r2SCAN meta-GGA gives CsCdAlF$_6$ (Imma) a Bader partial charge averaged over Cs sites of 0.94 e, a Bader partial charge averaged over Cd sites of 1.52 e, a Bader partial charge averaged over Al sites of 2.64 e and a Bader partial charge averaged over F sites of -0.85 e. r2SCAN+rVV10 gives C$_{12}$H$_{23}$N$_2$P (Cmc2$_1$) a N 2p orbital occupancy per atom of 3.8 and a centre of gravity of the occupied N 2p states with respect to the top of the valence band of -4.35 eV. r2SCAN meta-GGA gives ZnIn6Ga (Amm2) a Zn 3d orbital occupancy per atom of 10, a centroid of the occupied Zn 3d PDOS (E$_F$ = 0) of -7.48 eV, an In 5s orbital occupancy per atom of 1.3, a centroid of the occupied In 5s PDOS (E$_F$ = 0) of -4.69 eV, an In 5p orbital occupancy per atom of 1.8 and a centroid of the occupied In 5p PDOS (E$_F$ = 0) of -3.69 eV. r2SCAN meta-GGA predicts that Hf$_2$Co$_2$Sn (P4/mbm) has a Fermi-level density of states g(E$_F$) in the presence of SOC of 0.24 per eV per atom. r2SCAN meta-GGA predicts that TaW3 (Cmmm) has an average interband ε₂ between 800 and 2500 nm of 37. HSE06 + SOC gives n-type carriers in thorium oxide sulfide (P4/nmm) a Seebeck coefficient α for a doping density of 1e+18/cm³ at 900 K of -537 μV K⁻¹, a Seebeck coefficient α for a doping density of 1e+19/cm³ at 900 K of -341 μV K⁻¹ and a Seebeck coefficient α for a doping density of 1e+20/cm³ at 900 K of -158 μV K⁻¹. r2SCAN meta-GGA predicts that Sr$_2$AgF$_8$ (Immm) has a principal EFG component V$_{zz}$ at the Ag site of -18.3 ×10²¹ V/m², a quadrupole asymmetry parameter for silver of 0.41, a principal EFG component V$_{zz}$ at the Sr site of -0.30 ×10²¹ V/m², a quadrupole asymmetry parameter for strontium of 0.94, a magnitude of C$_Q$(Sr) of 2.19 MHz and a position of the highest-frequency peak in the strontium NQR spectrum of 0.337 MHz. DFT (PBEsol) predicts that TlGa$_3$Al$_2$Sb$_6$ (P3m1) (remark: without LO-TO splitting) has a top zone-centre optical mode of 314 1/cm.